Calculated properties

In experiments on Pt on HfO2, the Schottky barrier for electrons is 3.3 eV (film, from band gap minus valence band offset, XPS). r2SCAN+rVV10 with HSE06 band edges predicts that the baddeleyite-structured HfO2(001)–Pt(001) interface has an electron Schottky barrier of 2.42 eV.

r2SCAN+rVV10 with HSE06 band edges gives the CaZrO3(001)–Co(0001) interface an electron Schottky barrier of 1.75 eV.

r2SCAN+rVV10 with HSE06 band edges gives the P-6m2 MoP(0001)/R3m GeTe(11-20) interface (remark: this method failed a lab check: a barrier's change between two metals on one substrate) an electron Schottky barrier of 0.149 eV.

r2SCAN with HSE06 band edges gives ScRu on Ge(111) (remark: this method failed its lab check) an electron Schottky barrier of 0.46 eV and a hole Schottky barrier of 0.20 eV.